Calculated properties

## B2 PtAl (Pm-3m)
DFT (PBEsol) results
volume: 14.3 Å3/atom

## Zn4B6O13 (I-43m), electron self-trapping
DFT (r2SCAN) results
remark: no self-trapped carrier was found
trapping energy E_trap: 0.00 eV

## Sr3Ga2NbO9 (P-3m1)
DFT (r2SCAN) results
C11: 287 GPa
C12: 111 GPa
C13: 111 GPa
C33: 294 GPa
C44: 89.1 GPa
C14: 1.5 GPa

## ScIr/Si(110) Schottky contact
DFT (r2SCAN) results
energy per unit interface area: 0.52 J m-2